First-principles data

Calculations on tetragonal Cr<sub>2</sub>FeNi<sub>3</sub> (space group P4/mmm) with LDA yield a unit-cell volume (6 atoms) of 61.82 Å³.
With r2SCAN, we obtain for tetragonal Sr<sub>2</sub>Zn<sub>3</sub>As<sub>2</sub>O<sub>2</sub> (space group I4/mmm) a unit-cell volume (18 atoms) of 317.6 Å³.
With r2SCAN+D4, we obtain for tetragonal NH<sub>4</sub>ClO<sub>2</sub> (space group P-42<sub>1</sub>m) a unit-cell volume (Z = 2) of 145.1 Å³.
With r2SCAN, we obtain for orthorhombic Sn<sub>3</sub>Si<sub>6</sub>C (space group Imm2) a unit-cell volume of 435.0 Å³ and a number of atoms in the cell of 20.
With PBEsol, we obtain for Ir5Ni (space group P4/mmm) a unit-cell volume of 80.96 Å³ and a number of atoms in the cell of 6.
Calculations on Sr6NbO8 (space group Fm-3m) with HSE06 yield a unit-cell volume (Z = 4) of 1026 Å³ and a volume per atom of 17.10 Å³.
Calculations on LaPo (space group Fm-3m) with r2SCAN yield a unit-cell volume (Z = 4) of 293.7 Å³.
Calculations on monoclinic Hg<sub>2</sub>S<sub>3</sub>O<sub>10</sub> (space group P2/c) with r2SCAN yield a unit-cell volume of 477.0 Å³ and a number of formula units Z of 2.
Calculations on orthorhombic Li<sub>3</sub>NbS<sub>2</sub>Se<sub>2</sub> (space group Cmm2) with PBEsol yield a unit-cell volume of 454.1 Å³, a number of formula units Z of 2 and a volume per atom of 28.38 Å³.
With r2SCAN, we obtain for rhombohedral La<sub>2</sub>YCuO<sub>5</sub> (space group R3m) a unit-cell volume (hexagonal axes, 27 atoms) of 444.7 Å³.
With MACE-MPA-0 (machine-learned potential), we obtain for cubic Ba<sub>2</sub>BiTaS<sub>6</sub> (space group Fm-3m) a unit-cell volume (40 atoms) of 1103 Å³.
Calculations on NiPt (space group Pmma) with CHGNet 0.3.0 (machine-learned potential) yield a unit-cell volume (4 atoms) of 53.39 Å³.
With r2SCAN, we obtain for orthorhombic HfVMo (space group Imma) a unit-cell volume of 203.6 Å³, a number of formula units Z of 4 and a volume per atom of 16.97 Å³.
Calculations on monoclinic YScZn<sub>4</sub> (space group C2/m) with PET-OMat-S (machine-learned potential) yield a unit-cell volume of 223.4 Å³ and a number of atoms in the cell of 12.
Calculations on hexagonal NiFe<sub>5</sub>In<sub>6</sub>O<sub>18</sub> (space group P-62m) with r2SCAN+U+rVV10 yield a unit-cell volume (Z = 1) of 348.9 Å³.
With PBE, we obtain for Ag3Bi (space group Pm-3m) a unit-cell volume (Z = 1) of 84.16 Å³ and a volume per atom of 21.04 Å³.